* Ru2Y2Si2B (space group C2/m): DFT (r2SCAN) unit cell volume (14 atoms) 241.1 Å³
* CsNaC8Bi4Se2 (space group C2/m): r2SCAN+rVV10 unit cell volume 1476 Å³, number of formula units Z 4
* Sc2InN3 (space group C2/m): DFT-PBEsol unit cell volume (Z = 4) 279.1 Å³
* GaCuPt2 (space group Pmmm): hybrid DFT (HSE06) unit cell volume (4 atoms) 55.97 Å³